Computed values

According to r²SCAN, La on Hf's site next to Si on Hf's site in HfO2 [Pca21] (remark: some electrons of La_Hf–Si_Hf(-3) may be the host's own) has a transition level (−3/−1) above Ev of 4.52 eV.
At the HSE06 level, interstitial F in cubic perovskite CsCaF3 [Pm-3m] shows a donor level (0/+1) above Ev of 0.27 eV, a donor level (0/+1) below Ec of 8.97 eV, an acceptor level (−1/0) above Ev of 2.65 eV and an acceptor level (−1/0) below Ec of 6.59 eV.
At the HSE06 level, As vacancy in cubic BAs [F-43m] (remark: v_As(0) can rearrange into a lower defect; v_As(-1) can rearrange into a lower defect) shows an acceptor level (−1/0) above Ev of 1.09 eV and an acceptor level (−1/0) below Ec of 0.73 eV.
According to HSE06, a vacant gallium site (Va_Ga) in ZnGa₂SiAs₄ [I4̄2m] (remark: further charges may be stable) has a triple donor level (+2/+3) above Ev of 0.00 eV, a triple donor level (+2/+3) below Ec of 1.68 eV, a double donor level (+1/+2) above Ev of 0.24 eV, a double donor level (+1/+2) below Ec of 1.44 eV, a transition level (−1/+1) above Ev of 0.56 eV and a transition level (−1/+1) below Ec of 1.12 eV.
According to HSE06, a molybdenum dopant on an yttrium site (Mo_Y) in yttrium aluminum garnet (Y₃Al₅O₁₂) has a triple donor level (+2/+3) above Ev of 0.53 eV, a triple donor level (+2/+3) below Ec of 5.78 eV, a double donor level (+1/+2) above Ev of 2.02 eV, a double donor level (+1/+2) below Ec of 4.28 eV, a donor level (0/+1) above Ev of 3.96 eV and a donor level (0/+1) below Ec of 2.34 eV.
At the HSE06 level, O vacancy in Ca5(BO3)3F [Cm] (site 4b at 0.43 0.23 0.24) (remark: further charges may be stable) shows a double donor level (+1/+2) above Ev of 3.07 eV, a double donor level (+1/+2) below Ec of 2.97 eV, a donor level (0/+1) above Ev of 3.43 eV and a donor level (0/+1) below Ec of 2.61 eV.
According to HSE06, a vacant arsenic site (Va_As) in ordered GaSb₀.₁₂₅As₀.₈₇₅ [F4̄3m] (24g site at (0.0, 0.25, 0.25)) (remark: further charges may be stable) has a donor level (0/+1) above Ev of 0.91 eV and a donor level (0/+1) below Ec of 0.00 eV.
According to r2SCAN+rVV10 with HSE06 band edges, a copper-on-silicon antisite defect (Cu_Si) in La₃CuSiSe₇ [P6₃] (remark: further charges may be stable) has a triple acceptor level (−3/−2) above Ev of 1.40 eV and a triple acceptor level (−3/−2) below Ec of 0.88 eV.